First-principles data

We ran r²SCAN+U on zinc cobalt fluoride (ZnCoF4) (space group No. 14) and found that its largest spin moment within a sphere is 2.64 μB and its best other order less best altermagnet is -0.5 meV per magnetic atom.
When Ba2Fe3O8 (space group P-1) is calculated with r²SCAN+U, the largest spin moment within a sphere is 3.30 μB.
We ran r²SCAN+U+rVV10 on CoCl2·4H2O (space group No. 14) and found that its largest spin moment within a sphere is 2.62 μB and its best other order less best altermagnet is -0.4 meV per magnetic atom.
When sodium plutonium fluoride (Na2PuF6) (space group No. 71) is calculated with r²SCAN+U, the largest spin moment within a sphere is 3.53 μB.
When ordered K0.25Li0.75NiF3 (space group No. 204) is calculated with r²SCAN+U, the largest spin moment within a sphere is 1.75 μB and the best other order less best altermagnet is -9.9 meV per magnetic atom.
When intermetallic TiNb2Sn (space group No. 40) is calculated with r2SCAN meta-GGA, the largest spin moment within a sphere is 0.36 μB.
When copper iron iridium sulfide (CuFeIrS4) (space group No. 74) is calculated with r2SCAN meta-GGA, the largest spin moment within a sphere is 1.98 μB and the best other order less best altermagnet is -6.3 meV per magnetic atom.
When Nb2O2F3 (space group No. 15) is calculated with r2SCAN meta-GGA, the largest spin moment within a sphere is 0.21 μB.
When Pt2Cm5O12 (space group C2/m) is calculated with r2SCAN meta-GGA, the largest spin moment within a sphere is 6.32 μB.
When intermetallic Co2Rh5Ir2 (space group No. 12) is calculated with r2SCAN meta-GGA, the largest spin moment within a sphere is 2.06 μB.
We ran r2SCAN meta-GGA on intermetallic VCo5Ir6 (space group No. 71) and found that its largest spin moment within a sphere is 2.14 μB.
We ran r2SCAN meta-GGA on copper chromium titanium sulfide (CuCrTiS4) (space group No. 10) and found that its largest spin moment within a sphere is 2.67 μB.
When titanium gallium nitride (Ti6Ga2N) (space group No. 139) is calculated with r2SCAN meta-GGA, the largest spin moment within a sphere is 0.32 μB.
We ran r2SCAN meta-GGA on yttrium aluminum vanadium sulfide (Y3AlVS7) (space group No. 173) and found that its largest spin moment within a sphere is 2.18 μB, its mean spin splitting in the top 1 eV of filled states is 0.006 eV, its mean spin splitting in the bottom 1 eV of empty states is 0.025 eV and its best other order less best altermagnet is 0.0 meV per magnetic atom.
We ran r²SCAN+rVV10 on barium gallium plutonium sulfide (Ba2GaPuS5) (space group No. 36) and found that its largest spin moment within a sphere is 4.65 μB and its best other order less best altermagnet is -0.6 meV per magnetic atom.
When barium silver fluoride (BaAg3F6) (space group No. 65) is calculated with r2SCAN meta-GGA, the largest spin moment within a sphere is 0.46 μB.